{"formula": "Sc16PdBi15S48", "sg": "P1", "xc": "r2SCAN", "unit cell volume (80 atoms) [Å³]": 1899}
{"formula": "Ti2MgO4", "sg": "Cc", "xc": "r²SCAN+U", "unit cell volume (28 atoms) [Å³]": 295.7}
{"formula": "CH4 (methane)", "sg": "I-42m", "xc": "r²SCAN+rVV10", "unit cell volume (10 atoms) [Å³]": 86.60}
{"formula": "BiCs", "sg": "P4/mmm", "xc": "r2SCAN", "unit cell volume (Z = 1) [Å³]": 81.36, "volume per atom [Å³]": 40.68}